DFT results

Crystal; Symmetry; Case; Theory; Result; expt.
NiYSi; P4/nmm; -; hybrid DFT (HSE06); lowest zone-center optical phonon frequency (negative if imaginary) 76.31 1/cm; -
TlKI2; R3m; +3% uniaxial strain along [11-20]; SG4; "lowest zone-center optical phonon frequency (negative if imaginary) 38.58 1/cm; average electronic part of the relative permittivity 4.034; n∞ (orientational average) 2.009"; -
ordered Mg0.25Cd0.5Hg0.25Te; P-42m; at 2 GPa; MACE-MPA-0 (machine-learned potential); lowest zone-center optical phonon frequency (negative if imaginary) 17.33 1/cm; -
InAuTe4; C2/m; -; hybrid DFT (HSE06); lowest zone-center optical phonon frequency (negative if imaginary) 36.98 1/cm; -
hexagonal MoSi2; -; -2.4% biaxial strain in the (10-10) plane; DFT (PBEsol); lowest zone-center optical phonon frequency (negative if imaginary) 195.6 1/cm; -
Al2RuTi; F-43m; at 8 GPa; DFT (PBEsol); "lowest zone-center optical phonon frequency (negative if imaginary) 212.4 1/cm; Tr(κL)/3 at 300 K 18.93 W/m-K; direction-averaged lattice contribution to the thermal conductivity at 300 K with every element isotopically pure 19.61 W/m-K"; -
AgRu2Ta; I-4m2; -; MACE-MPA-0 (machine-learned potential); lowest zone-center optical phonon frequency (negative if imaginary) 73.42 1/cm; -
ordered InSe0.5S0.5; P-6m2; -; rev-vdW-DF2; lowest zone-center optical phonon frequency (negative if imaginary) 18.32 1/cm; -
MoPt4; I4/m; -; DFT (PBEsol); "lowest zone-center optical phonon frequency (negative if imaginary) 118.8 1/cm; phonon-limited basal-plane resistivity at 300 K 23.35 uOhm cm; ρph(300 K) along c 23.84 uOhm cm; electron-phonon coupling constant λ 0.301; electron mean free path at 300 K 5.556 nm"; -
Cd2Hg2ZnS5; Cm; -; PET-MAD-S 1.6 (machine-learned potential); lowest zone-center optical phonon frequency (negative if imaginary) 21.00 1/cm; -
GaIn2YO6; P-6m2; -; DFT (PBEsol); "lowest zone-center optical phonon frequency (negative if imaginary) -54.81 1/cm; average electronic part of the relative permittivity 4.741; n∞ (orientational average) 2.177"; -
ordered In0.2Ga0.8P0.6As0.4; R3m; -; GFN1-xTB (tight binding); lowest zone-center optical phonon frequency (negative if imaginary) 33.00 1/cm; -
In3GaS4; R3m; -; rVV10; lowest zone-center optical phonon frequency (negative if imaginary) 22.04 1/cm; -
ZnAgCuSiSTe3; P1; +1.6% biaxial strain in the (001) plane, other dimensions held; DFT (PBEsol); lowest zone-center optical phonon frequency (negative if imaginary) 44.43 1/cm; -
anatase (TiO2); -; +1.5% uniaxial strain along [100]; DFT (PBEsol); "lowest zone-center optical phonon frequency (negative if imaginary) 109.0 1/cm; average electronic part of the relative permittivity 6.676; n∞ (orientational average) 2.584"; unstrained TiO2 (anatase, I41/amd): electronic permittivity 6.25 (at 600 nm), refractive index 2.534 (single crystal, at 589 nm, mean of principal indices)
2H-NbS2; -; +2.4% biaxial strain in the (0001) plane; rVV10; lowest zone-center optical phonon frequency (negative if imaginary) 32.64 1/cm; -